Computed values

Crystal	Symmetry	Functional	Result
HfRh2Pd	P4/mmm, No. 123	DFT-r2SCAN	main component Vzz of the EFG tensor at Hf -2.05 ×10²¹ V/m²; asymmetry parameter η of the Hf EFG tensor 0.00; magnitude of the Hf quadrupole coupling constant 167 MHz; highest NQR transition frequency for Hf 35.7 MHz; main component Vzz of the EFG tensor at Rh -4.25 ×10²¹ V/m²; asymmetry parameter η of the Rh EFG tensor 0.27
Mg6Bi2PN	Fm-3m, No. 225	DFT-r2SCAN	main component Vzz of the EFG tensor at Mg -3.63 ×10²¹ V/m²; asymmetry parameter η of the Mg EFG tensor 0.00; magnitude of the Mg quadrupole coupling constant 17.5 MHz; highest NQR transition frequency for Mg 5.24 MHz; main component Vzz of the EFG tensor at Bi 0.00 ×10²¹ V/m²; main component Vzz of the EFG tensor at P 0.00 ×10²¹ V/m²
Cu2ZnGeTe3S	Cm	r2SCAN+rVV10	main component Vzz of the EFG tensor at S 10.9 ×10²¹ V/m²; asymmetry parameter η of the S EFG tensor 0.33; magnitude of the S quadrupole coupling constant 18.4 MHz; highest NQR transition frequency for S 9.35 MHz
CrNi5Pt2	Pbam, No. 55	DFT-r2SCAN	main component Vzz of the EFG tensor at Cr 2.02 ×10²¹ V/m²; asymmetry parameter η of the Cr EFG tensor 0.04; magnitude of the Cr quadrupole coupling constant 7.32 MHz; highest NQR transition frequency for Cr 3.66 MHz
La2H4Po	R-3m	DFT-r2SCAN	main component Vzz of the EFG tensor at La 5.57 ×10²¹ V/m²; asymmetry parameter η of the La EFG tensor 0.00; magnitude of the La quadrupole coupling constant 27.7 MHz; highest NQR transition frequency for La 5.95 MHz; main component Vzz of the EFG tensor at Po 12.5 ×10²¹ V/m²; asymmetry parameter η of the Po EFG tensor 0.00
Tl2Cu2ZrSe4	C2/m, No. 12	DFT-r2SCAN	main component Vzz of the EFG tensor at Tl -4.44 ×10²¹ V/m²; asymmetry parameter η of the Tl EFG tensor 0.22; main component Vzz of the EFG tensor at Cu 1.10 ×10²¹ V/m²; asymmetry parameter η of the Cu EFG tensor 0.38; magnitude of the Cu quadrupole coupling constant 5.87 MHz; highest NQR transition frequency for Cu 3.01 MHz
LaRuRhSi2	I-4m2, No. 119	DFT-r2SCAN	main component Vzz of the EFG tensor at La -11.8 ×10²¹ V/m²; asymmetry parameter η of the La EFG tensor 0.00; magnitude of the La quadrupole coupling constant 58.8 MHz; highest NQR transition frequency for La 12.6 MHz; main component Vzz of the EFG tensor at Rh 1.69 ×10²¹ V/m²; asymmetry parameter η of the Rh EFG tensor 0.00
iron platinum	Pmma, No. 51	DFT-r2SCAN	main component Vzz of the EFG tensor at Fe -3.74 ×10²¹ V/m²; asymmetry parameter η of the Fe EFG tensor 0.39